Calculated properties

With DFT (r2SCAN), we obtain for Cs11Sb3O13 (P-1) a unit-cell volume of 1442 Å³, a number of formula units Z of 2 and a volume per atom of 26.70 Å³.